## Co3 Sc1 Si7 [#167]
DFT-r2SCAN results
unit cell volume (hexagonal axes, 66 atoms): 839.5 Å³

## Au1 La2 Rh2 [#10]
DFT-PBEsol results
cell volume: 110.7 Å³
number of formula units Z: 1

## Sr2Ag3In [Cm]
DFT-r2SCAN results
cell volume V (12 atoms): 319.1 Å³

## Ac1 Hf2 N3 [#164]
DFT-r2SCAN results
conventional cell volume (Z = 1): 84.06 Å³
volume per atom: 14.01 Å³

## Bi1 I2 S2 Sb1 [#26]
PBE+D3(BJ) results
unit cell volume (12 atoms): 352.0 Å³

## Ba2 Be3 Mg1 P4 [#21]
r²SCAN+rVV10 results
conventional cell volume: 389.0 Å³
number of formula units Z: 2

## La1 Na1 O4 V1 [#129]
DFT-r2SCAN results
remark: not the ground state
conventional cell volume: 179.4 Å³
number of atoms in the cell: 14
volume per atom: 12.81 Å³

## C1 Hf2 N3 Nb2 [#166]
DFT-r2SCAN results
cell volume (hexagonal axes, Z = 3): 272.4 Å³